DFT results

At the r2SCAN+rVV10 level, tetragonal Ca2Sc2Bi2P (space group No. 139) shows an E above hull of 58 meV per atom, a cohesion energy of 4.20 eV atom⁻¹, a N(EF) of 0.60 per eV per atom, an unrenormalised electronic heat capacity coefficient of 9.94 mJ/(mol K²), a mass per unit volume of 5.26 g cm⁻³ and a formation enthalpy with spin-orbit coupling of -1.104 eV atom⁻¹.
According to r2SCAN+U, orthorhombic Mn2ZrTaO8 (space group No. 65) has an E above hull of 79 meV per atom, a N(EF) of 0.15 per eV per atom, an unrenormalised electronic heat capacity coefficient of 4.3 mJ/(mol K²), a mass per unit volume of 6.35 g cm⁻³ and a formation enthalpy with spin-orbit coupling of -2.696 eV atom⁻¹.
At the r²SCAN level, orthorhombic SrCaGa3 (space group No. 63) shows an E above hull of 11 meV per atom, a cohesion energy of 3.04 eV atom⁻¹, a N(EF) of 0.47 per eV per atom, an unrenormalised electronic heat capacity coefficient of 5.55 mJ/(mol K²) and a mass per unit volume of 4.30 g cm⁻³.
According to r²SCAN, tetragonal LaFeRhSi2 (space group No. 119) has an E above hull of 42 meV per atom, a cohesion energy of 5.46 eV atom⁻¹, a N(EF) of 0.58 per eV per atom, an unrenormalised electronic heat capacity coefficient of 6.85 mJ/(mol K²) and a mass per unit volume of 6.81 g cm⁻³.
According to r2SCAN+U+rVV10, trigonal CsSrMn2Cl8 (space group No. 147) has an E above hull of 138 meV per atom, a N(EF) of 0.67 per eV per atom, an unrenormalised electronic heat capacity coefficient of 18.8 mJ/(mol K²) and a mass per unit volume of 2.87 g cm⁻³.
At the r²SCAN level, Ba2Mg12Pt7 (space group P-6) shows an E above hull of 2 meV per atom, a cohesion energy of 3.81 eV atom⁻¹, a N(EF) of 0.32 per eV per atom, an unrenormalised electronic heat capacity coefficient of 15.8 mJ/(mol K²), a mass per unit volume of 7.42 g cm⁻³ and a formation enthalpy with spin-orbit coupling of -0.707 eV atom⁻¹.
At the r²SCAN level, monoclinic Sc3SiSe2 (space group No. 15) shows an E above hull of 0.0 meV per atom, a cohesion energy of 5.18 eV atom⁻¹, a N(EF) of 0.31 per eV per atom, an unrenormalised electronic heat capacity coefficient of 4.44 mJ/(mol K²) and a mass per unit volume of 4.33 g cm⁻³.
At the r²SCAN level, TaRu2Pd (space group P4/mmm) shows an E above hull of 51 meV per atom, a cohesion energy of 6.45 eV atom⁻¹, a N(EF) of 0.70 per eV per atom, an unrenormalised electronic heat capacity coefficient of 6.56 mJ/(mol K²), a mass per unit volume of 13.88 g cm⁻³ and a formation enthalpy with spin-orbit coupling of -0.290 eV atom⁻¹.
At the r²SCAN level, EuY2Cu2Al7 (space group R-3m) shows an E above hull of 0.0 meV per atom, a cohesion energy of 4.12 eV atom⁻¹, a N(EF) of 0.50 per eV per atom, an unrenormalised electronic heat capacity coefficient of 14.2 mJ/(mol K²) and a mass per unit volume of 4.78 g cm⁻³.
At the r²SCAN level, monoclinic Sc3Ir7P4 (space group No. 12) shows an E above hull of 0.0 meV per atom, a cohesion energy of 6.41 eV atom⁻¹, a N(EF) of 0.33 per eV per atom, an unrenormalised electronic heat capacity coefficient of 11.1 mJ/(mol K²), a mass per unit volume of 12.81 g cm⁻³ and a formation enthalpy with spin-orbit coupling of -0.995 eV atom⁻¹.
At the r²SCAN level, monoclinic CoPt2Ge4 (space group No. 12) shows an E above hull of 51 meV per atom, a cohesion energy of 4.79 eV atom⁻¹, a N(EF) of 0.23 per eV per atom, an unrenormalised electronic heat capacity coefficient of 3.71 mJ/(mol K²), a mass per unit volume of 10.96 g cm⁻³ and a formation enthalpy with spin-orbit coupling of -0.258 eV atom⁻¹.
At the r2SCAN+rVV10 level, Ho2ScIn3Te6 (space group C2/m) (remark: 4f levels left out) shows an E above hull of 25 meV per atom, a N(EF) of 0.05 per eV per atom, an unrenormalised electronic heat capacity coefficient of 1.4 mJ/(mol K²), a mass per unit volume of 6.43 g cm⁻³ and a formation enthalpy with spin-orbit coupling of -1.063 eV atom⁻¹.
According to r²SCAN, orthorhombic Ag4In (space group No. 43) has an E above hull of 17 meV per atom, a cohesion energy of 2.80 eV atom⁻¹, a N(EF) of 0.25 per eV per atom, an unrenormalised electronic heat capacity coefficient of 2.90 mJ/(mol K²) and a mass per unit volume of 9.95 g cm⁻³.
At the r²SCAN level, monoclinic Ca3Zn2Ga4 (space group No. 12) shows an E above hull of 17 meV per atom, a cohesion energy of 2.79 eV atom⁻¹, a N(EF) of 0.32 per eV per atom, an unrenormalised electronic heat capacity coefficient of 6.84 mJ/(mol K²) and a mass per unit volume of 4.56 g cm⁻³.
According to r²SCAN, monoclinic La6Ni2Rh (space group No. 14) has an E above hull of 51 meV per atom, a cohesion energy of 4.56 eV atom⁻¹, a N(EF) of 0.90 per eV per atom, an unrenormalised electronic heat capacity coefficient of 18.99 mJ/(mol K²) and a mass per unit volume of 6.53 g cm⁻³.
According to r²SCAN, orthorhombic Sc3PtO (space group No. 63) has an E above hull of 55 meV per atom, a cohesion energy of 6.01 eV atom⁻¹, a N(EF) of 0.73 per eV per atom, an unrenormalised electronic heat capacity coefficient of 8.65 mJ/(mol K²), a mass per unit volume of 6.97 g cm⁻³ and a formation enthalpy with spin-orbit coupling of -1.892 eV atom⁻¹.
According to r²SCAN, Sr3In8Sn3 (space group Immm) has an E above hull of 42 meV per atom, a cohesion energy of 2.84 eV atom⁻¹, a N(EF) of 0.34 per eV per atom, an unrenormalised electronic heat capacity coefficient of 11.3 mJ/(mol K²), a mass per unit volume of 6.29 g cm⁻³ and a formation enthalpy with spin-orbit coupling of -0.385 eV atom⁻¹.
According to r²SCAN, orthorhombic Ba6Cu2Zn (space group No. 71) has an E above hull of 63 meV per atom, a cohesion energy of 2.39 eV atom⁻¹, a N(EF) of 0.63 per eV per atom, an unrenormalised electronic heat capacity coefficient of 13.32 mJ/(mol K²) and a mass per unit volume of 4.54 g cm⁻³.
At the r²SCAN level, orthorhombic Pd2Tl (space group No. 62) shows an E above hull of 21 meV per atom, a cohesion energy of 3.67 eV atom⁻¹, a N(EF) of 0.42 per eV per atom, an unrenormalised electronic heat capacity coefficient of 2.94 mJ/(mol K²), a mass per unit volume of 13.3 g cm⁻³ and a formation enthalpy with spin-orbit coupling of -0.247 eV atom⁻¹.
According to r2SCAN+rVV10, monoclinic Rb2AgCu2Cl6 (space group No. 12) has an E above hull of 38 meV per atom, a cohesion energy of 3.19 eV atom⁻¹, a N(EF) of 0.33 per eV per atom, an unrenormalised electronic heat capacity coefficient of 8.5 mJ/(mol K²) and a mass per unit volume of 3.57 g cm⁻³.
At the r²SCAN level, orthorhombic Y4Ir3Ga (space group No. 25) shows an E above hull of 68 meV per atom, a cohesion energy of 5.91 eV atom⁻¹, a N(EF) of 0.59 per eV per atom, an unrenormalised electronic heat capacity coefficient of 11.20 mJ/(mol K²), a mass per unit volume of 9.45 g cm⁻³ and a formation enthalpy with spin-orbit coupling of -0.806 eV atom⁻¹.
At the r²SCAN level, BaSr8Ca4 (space group I4/m) shows an E above hull of 18 meV per atom, a cohesion energy of 1.90 eV atom⁻¹, a N(EF) of 0.44 per eV per atom, an unrenormalised electronic heat capacity coefficient of 13.5 mJ/(mol K²) and a mass per unit volume of 2.42 g cm⁻³.
At the r²SCAN level, monoclinic YAg2Zn2 (space group No. 12) shows an E above hull of 76 meV per atom, a cohesion energy of 2.80 eV atom⁻¹, a N(EF) of 0.34 per eV per atom, an unrenormalised electronic heat capacity coefficient of 4.00 mJ/(mol K²) and a mass per unit volume of 7.75 g cm⁻³.
At the r²SCAN level, orthorhombic AgZn6Ga2 (space group No. 71) shows an E above hull of 48 meV per atom, a cohesion energy of 1.90 eV atom⁻¹, a N(EF) of 0.21 per eV per atom, an unrenormalised electronic heat capacity coefficient of 4.41 mJ/(mol K²) and a mass per unit volume of 7.21 g cm⁻³.
At the r²SCAN level, tetragonal Ca4MgZn5 (space group No. 123) shows an E above hull of 71 meV per atom, a cohesion energy of 1.93 eV atom⁻¹, a N(EF) of 0.57 per eV per atom, an unrenormalised electronic heat capacity coefficient of 13.4 mJ/(mol K²) and a mass per unit volume of 3.70 g cm⁻³.
According to r²SCAN, tetragonal HfNb2Al4 (space group No. 139) has an E above hull of 52 meV per atom, a cohesion energy of 5.21 eV atom⁻¹, a N(EF) of 0.23 per eV per atom, an unrenormalised electronic heat capacity coefficient of 3.85 mJ/(mol K²), a mass per unit volume of 6.45 g cm⁻³ and a formation enthalpy with spin-orbit coupling of -0.414 eV atom⁻¹.
At the r²SCAN level, hexagonal La3Mg2Pt3 (space group No. 193) shows an E above hull of 61 meV per atom, a cohesion energy of 5.01 eV atom⁻¹, a N(EF) of 0.69 per eV per atom, an unrenormalised electronic heat capacity coefficient of 13.04 mJ/(mol K²), a mass per unit volume of 9.06 g cm⁻³ and a formation enthalpy with spin-orbit coupling of -0.950 eV atom⁻¹.
According to r²SCAN, monoclinic Ni3Pt2Cu (space group No. 12) has an E above hull of 45 meV per atom, a cohesion energy of 4.95 eV atom⁻¹, a N(EF) of 0.99 per eV per atom, an unrenormalised electronic heat capacity coefficient of 14.04 mJ/(mol K²), a mass per unit volume of 13.97 g cm⁻³ and a formation enthalpy with spin-orbit coupling of -0.072 eV atom⁻¹.
According to r²SCAN, tetragonal Zr2TiIn (space group No. 123) has an E above hull of 14 meV per atom, a cohesion energy of 4.87 eV atom⁻¹, a N(EF) of 0.69 per eV per atom, an unrenormalised electronic heat capacity coefficient of 6.52 mJ/(mol K²) and a mass per unit volume of 6.76 g cm⁻³.
According to r2SCAN+rVV10, cubic CsNpSe3 (space group No. 221) has an E above hull of 81 meV per atom, a cohesion energy of 4.17 eV atom⁻¹, a N(EF) of 0.27 per eV per atom, an unrenormalised electronic heat capacity coefficient of 3.15 mJ/(mol K²) and a mass per unit volume of 6.13 g cm⁻³.
According to r²SCAN, monoclinic SrRh3Sb2 (space group No. 12) has an E above hull of 0.0 meV per atom, a cohesion energy of 4.54 eV atom⁻¹, a N(EF) of 0.50 per eV per atom, an unrenormalised electronic heat capacity coefficient of 7.02 mJ/(mol K²), a mass per unit volume of 8.77 g cm⁻³ and a formation enthalpy with spin-orbit coupling of -0.665 eV atom⁻¹.
According to r²SCAN, orthorhombic Hf3Fe (space group No. 71) has an E above hull of 96 meV per atom, a cohesion energy of 5.94 eV atom⁻¹, a N(EF) of 0.66 per eV per atom, an unrenormalised electronic heat capacity coefficient of 6.20 mJ/(mol K²), a mass per unit volume of 12.9 g cm⁻³ and a formation enthalpy with spin-orbit coupling of -0.008 eV atom⁻¹.